compound, space group, case, method, calculated smallest direct gap [eV]
NaMgAs, P4/nmm, "+2% biaxial strain parallel to (001), zero out-of-plane strain", PBEsol, 0.890